With PBEsol+DMFT, we obtain for Ag4 Co1 Ni3 (R3m, #160) a Sommerfeld constant of 140.24 mJ/(mol K²).

With PBEsol+DMFT, we obtain for TaTiN2 (Pmc21) a Sommerfeld constant of 4.620 mJ/(mol K²).

With PBEsol+DMFT, we obtain for Co5 Nb1 (Cmmm, #65) a Sommerfeld constant of 58.722 mJ/(mol K²).

Calculations on Si1 V5 (Cmmm, #65) (at 3 GPa) with PBEsol+DMFT yield a Sommerfeld constant of 17.490 mJ/(mol K²).

With PBEsol+DMFT, we obtain for BaSrRh2O6 (P3m1) (+3.6% biaxial strain in the (0001) plane) a Sommerfeld constant of 22.01 mJ/(mol K²).

With PBEsol+DMFT, we obtain for Pt1 Rh1 (R-3m, #166) a Sommerfeld constant of 9.250 mJ/(mol K²).

Calculations on TaMo3 (P2/m) with PBEsol+DMFT yield a Sommerfeld constant of 4.028 mJ/(mol K²).

Calculations on Al2ScPd2 (C2/m) with PBEsol+DMFT yield a Sommerfeld constant of 4.415 mJ/(mol K²).